{"compound": "CuAu-ordered Ga2SbAs", "space_group": "P-4m2", "method": "RPBE+SOC", "theoretical band gap [eV]": 0.00, "observed": "GaAs0.5Sb0.5 (alloy, F-43m): band gap 0.81 eV"}